Calculated properties

Within DFT-r2SCAN, cubic Ti₃Rh₄Al₈ intermetallic (Fm3̄m, cubic) is found to have a G of 98.6 GPa, a modulus of elasticity of 245 GPa, a Poisson's coefficient ν of 0.24, a ρ_calc of 5.79 g/cc, a bulk modulus of 160 GPa and a universal anisotropy index A^U of 0.14.
Within r2SCAN+rVV10, orthorhombic silver telluride (AgTe₂) (Pnnm, orthorhombic) is found to have a G of 14.9 GPa, a modulus of elasticity of 40.6 GPa, a Poisson's coefficient ν of 0.37, a ρ_calc of 6.99 g/cc, a bulk modulus of 49.5 GPa and a universal anisotropy index A^U of 0.42.
Within DFT-r2SCAN, tetragonal strontium gold aluminum silicide (SrAu₄Al₈Si) (P4mm, tetragonal) is found to have a G of 48.9 GPa, a modulus of elasticity of 127 GPa, a Poisson's coefficient ν of 0.30, a ρ_calc of 7.04 g/cc, a bulk modulus of 103 GPa and a universal anisotropy index A^U of 0.21.
Within DFT-r2SCAN, calcite-type strontium carbonate (R3̄c, rhombohedral) is found to have a G of 22 GPa and a modulus of elasticity of 59 GPa. As measured, SrCO3 (strontianite (aragonite type), Pnma) has a shear modulus of 32 GPa (single crystal, 298 K, from single-crystal stiffnesses, Brillouin spectroscopy).
Within r2SCAN+rVV10, MgCdSe2 (Pmc21) is found to have a G of 15.2 GPa, a modulus of elasticity of 41.7 GPa, a Poisson's coefficient ν of 0.37, a ρ_calc of 4.50 g/cc, a bulk modulus of 52.0 GPa and a universal anisotropy index A^U of 0.16.
Na3CrCl6 (P-31c) was studied in r2SCAN+U, where its G equals 9.7 GPa, its modulus of elasticity equals 25.5 GPa, its Poisson's coefficient ν equals 0.31, its ρ_calc equals 2.29 g/cc, its bulk modulus equals 22.4 GPa and its universal anisotropy index A^U equals 0.20.
Y2Zn17 (R-3m) was studied in DFT-r2SCAN, where its G equals 62.8 GPa, its modulus of elasticity equals 155 GPa, its Poisson's coefficient ν equals 0.23, its ρ_calc equals 7.30 g/cc, its bulk modulus equals 95.4 GPa and its universal anisotropy index A^U equals 0.03.
Within DFT-r2SCAN, monoclinic BaNi₂In₂ intermetallic (C2/m, monoclinic) is found to have a G of 25.0 GPa, a modulus of elasticity of 64.2 GPa, a Poisson's coefficient ν of 0.28, a ρ_calc of 7.07 g/cc, a bulk modulus of 43.7 GPa and a universal anisotropy index A^U of 1.2.
Within DFT-r2SCAN, HZO (P4̄m2, tetragonal) is found to have a G of 63.4 GPa, a modulus of elasticity of 171 GPa, a Poisson's coefficient ν of 0.35, a ρ_calc of 8.25 g/cc, a bulk modulus of 188 GPa and a universal anisotropy index A^U of 7.2.
Within DFT-r2SCAN, hexagonal Zr₄C₂SbS (P6̄m2, hexagonal) is found to have a G of 79.9 GPa, a modulus of elasticity of 205 GPa, a Poisson's coefficient ν of 0.28, a ρ_calc of 6.72 g/cc, a bulk modulus of 155 GPa and a universal anisotropy index A^U of 0.60.
Within r2SCAN+rVV10, monoclinic Tl₆Ti₂O₆S (C2/m, monoclinic) is found to have a G of 11 GPa and a modulus of elasticity of 27 GPa.
Within r2SCAN+U, Er2Cu(SO4)2(TeO3)2 (P-1) is found to have a G of 38 GPa and a modulus of elasticity of 94 GPa.
monoclinic lithium iron aluminum oxide (Li₅Fe₂AlO₈) (C2, monoclinic) was studied in r2SCAN+U, where its G equals 98 GPa and its modulus of elasticity equals 232 GPa.
Within DFT-r2SCAN, orthorhombic TaFeRuPt intermetallic (Pmmm, orthorhombic) is found to have a G of 118 GPa, a modulus of elasticity of 306 GPa, a Poisson's coefficient ν of 0.30, a ρ_calc of 15.2 g/cc, a bulk modulus of 248 GPa and a universal anisotropy index A^U of 0.56.
Within DFT-r2SCAN, orthorhombic Sc₆Zn₅Ga intermetallic (Cmmm, orthorhombic) is found to have a G of 50.9 GPa, a modulus of elasticity of 127 GPa, a Poisson's coefficient ν of 0.25, a ρ_calc of 4.99 g/cc, a bulk modulus of 83.3 GPa and a universal anisotropy index A^U of 1.4.
tetragonal Mn₂TiGa intermetallic (P4/mmm, tetragonal) was studied in DFT-r2SCAN, where its G equals 73.7 GPa, its modulus of elasticity equals 180 GPa, its Poisson's coefficient ν equals 0.22, its ρ_calc equals 6.95 g/cc, its bulk modulus equals 106 GPa and its universal anisotropy index A^U equals 0.96.
Within DFT-r2SCAN, cubic TiNbVSn intermetallic (F4̄3m, cubic) is found to have a G of 59.9 GPa, a modulus of elasticity of 157 GPa, a Poisson's coefficient ν of 0.31, a ρ_calc of 7.44 g/cc, a bulk modulus of 135 GPa and a universal anisotropy index A^U of 0.78.
Within r2SCAN+U, monoclinic strontium magnesium cobalt fluoride (SrMgCo₂F₈) (P2/m, monoclinic) is found to have a G of 30.9 GPa, a modulus of elasticity of 80.2 GPa, a Poisson's coefficient ν of 0.30, a ρ_calc of 4.05 g/cc, a bulk modulus of 61.9 GPa and a universal anisotropy index A^U of 3.1.
Within r2SCAN+U, monoclinic molybdenum pentoxide (C2/m, monoclinic) is found to have a G of 16 GPa and a modulus of elasticity of 38 GPa.
monoclinic Mg₈Cd₁₆Zn₇CrSe₃₂ (C2, monoclinic) was studied in r2SCAN+rVV10, where its G equals 17 GPa and its modulus of elasticity equals 46 GPa.
Na2Mn3O7 (P-1) was studied in r2SCAN+U, where its G equals 33.6 GPa, its modulus of elasticity equals 89.9 GPa, its Poisson's coefficient ν equals 0.34, its ρ_calc equals 3.91 g/cc, its bulk modulus equals 82.4 GPa and its universal anisotropy index A^U equals 21.
Within DFT-r2SCAN, cubic Rh₂AgSn intermetallic (Fm3̄m, cubic) is found to have a G of 60.9 GPa, a modulus of elasticity of 164 GPa, a Poisson's coefficient ν of 0.35, a ρ_calc of 11.3 g/cc, a bulk modulus of 182 GPa and a universal anisotropy index A^U of 1.3.
orthorhombic CaMnSiO₄ (Cmcm, orthorhombic) was studied in r2SCAN+U, where its G equals 48.1 GPa, its modulus of elasticity equals 128 GPa, its Poisson's coefficient ν equals 0.33, its ρ_calc equals 3.58 g/cc, its bulk modulus equals 119 GPa and its universal anisotropy index A^U equals 1.6. Experimentally, CaMnSiO4 (glaucochroite, Pnma) has a density of 3.441 g/cm³ (X-ray).
rhombohedral neodymium copper oxide (NdCuO₃) (R3̄c, rhombohedral) was studied in r2SCAN+U, where its G equals 89 GPa and its modulus of elasticity equals 229 GPa.